Calculated properties

tetragonal Cs2ThI2Br4 (No. 139) by DFT-r2SCAN => cell volume V (18 atoms) 789.1 Å³
trigonal Cu3Pt2Ni (No. 156) by DFT-PBEsol => cell volume V 76.31 Å³, number of formula units Z 1, volume per atom 12.72 Å³
tetragonal AlB2N2P (No. 119) by PET-OMAD-S (machine-learned potential) => cell volume V 112.1 Å³, number of formula units Z 2
tetragonal Ti2NbIn (No. 123) by r²SCAN+rVV10 => cell volume V (4 atoms) 72.72 Å³, volume per atom 18.18 Å³
tetragonal NdTe2 (No. 129) by rMS-RPBEl => cell volume V (Z = 2) 185.6 Å³
monoclinic In2Al3Ga3N2As6 (No. 5) by DFT-PBE => cell volume V 682.5 Å³, number of formula units Z 2, volume per atom 21.33 Å³
rhombohedral Mn3Rh4Te (No. 166) by DFT-r2SCAN => cell volume V (hexagonal axes, Z = 3) 358.3 Å³
tetragonal LaAgZnGa2 (No. 119) by r²SCAN+D3(BJ)-ATM => cell volume V (10 atoms) 200.6 Å³